formula  space group  case  theory  formation energy with Fermi level at valence band top (charge +2) [eV]  formation energy with Fermi level at valence band top (charge +1) [eV]  formation energy with Fermi level at valence band top (charge -1) [eV]  formation energy with Fermi level at valence band top (charge -2) [eV]  formation energy with Fermi level at valence band top (charge -4) [eV]
monoclinic Bi₂MgO₄  C2/m, no. 12  Ni_Mg center, growth conditions most conducive to defect formation  r2SCAN with HSE06 band edges  -1.94  -1.01  3.76  7.20  13.78